Computed values

1. orthorhombic Ba₄RhSbO₈ (space group Cmmm, No. 65), Oᵢ center: DD-RSH-CAM (remark: further charges may be stable) transition level (0/-2) above Ev 2.92 eV, transition level (0/-2) below Ec 0.46 eV
2. orthorhombic copper oxide Cu2O3 (space group Fdd2, no. 43), Ho at the Cu position: DFT-HSE06 (remark: 4f levels left out) donor level (+1/0) above Ev 0.80 eV, donor ionization energy (+1/0) 0.74 eV
3. rhombohedral SbI₃ (space group R3̄, No. 148), Sn_Sb center: r2SCAN+rVV10 with HSE06 band edges acceptor ionization energy (0/-1) 0.91 eV, acceptor level (0/-1) below Ec 1.70 eV
4. beta-TaON (space group P2₁/c, No. 14), Oᵢ center: DD-RSH-CAM transition level (+4/+3) above Ev 0.81 eV, transition level (+4/+3) below Ec 2.58 eV, triple donor level (+3/+2) above Ev 1.01 eV, triple donor level (+3/+2) below Ec 2.37 eV